Simulation summary

Po3Bi2, sheet, two layers, turned 180°, Po over Po by DFT-LDA → ionization energy 4.8 eV
CaReO₄Cl·2H₂O (Cmcm, No. 63), (001) face, terminated by 2 H over 2 O, from the bulk band edges by HSE → surface ionization energy 8.0 eV
La₄Ti₃O₁₂ (R-3, No. 148), (0001) face by r²SCAN → surface ionization energy 5.5 eV
SrCuSbOSe2 (P21/m), (10-1) surface by r2SCAN+rVV10 → surface ionization energy 4.4 eV